1. Sc2RhO5 (Cmcm): r2SCAN meta-GGA net magnetic moment 0.00 μB per formula unit
2. VWS2Se2 (P-6m2): PBE+D3(BJ) net magnetic moment 0.85 μB per formula unit
3. GdCuW2O8 (P2/c): r2SCAN+U (remark: the magnetic order is undecided) net magnetic moment 0.00 μB per formula unit
4. Ti3Au4 (I4/mmm): DFT (PBEsol) net magnetic moment 0.28 μB per formula unit